DFT results

| Crystal | Symmetry | Theory | Cell volume [Å³] | Number of atoms in the cell |
|---|---|---|---|---|
| ZnHg2Te3 | Cmc21 | DFT (PBEsol) | 772.4 | 24 |